Simulation summary

r2SCAN meta-GGA predicts that Mg2Rh5SiB2 in P4/mbm has a distance to the convex hull of 0.0 meV/atom, a cohesion energy of 5.52 eV/atom, a Fermi-level density of states of 0.18 per eV per atom, an unrenormalized Sommerfeld coefficient γ_0 of 4.3 mJ/(mol K²) and a mass density of 8.23 g/cc.
r2SCAN meta-GGA predicts that CaPd₂Zn₅ in Immm, orthorhombic has a distance to the convex hull of 100 meV/atom, a cohesion energy of 2.59 eV/atom, a Fermi-level density of states of 0.36 per eV per atom, an unrenormalized Sommerfeld coefficient γ_0 of 6.72 mJ/(mol K²) and a mass density of 6.89 g/cc.